With r2SCAN+rVV10, we obtain for Li(O2)4 [P2/m] a density of states at the Fermi energy of 0.14 per eV per atom.